At the r2SCAN with HSE06 band edges level, a tin monovacancy (V_{Sn}) in orthorhombic Al2Ca2O9Sn2 (space group Pbcn, No. 60) (under the most favorable growth conditions for the defect) shows an energy of formation for net charge +3 with the electron chemical potential at the VBM of 3.90 eV, an energy of formation for net charge +2 with the electron chemical potential at the VBM of 3.82 eV, an energy of formation for net charge +1 with the electron chemical potential at the VBM of 5.17 eV, an energy of formation for net charge 0 with the electron chemical potential at the VBM of 7.15 eV and an energy of formation for net charge -1 with the electron chemical potential at the VBM of 9.85 eV.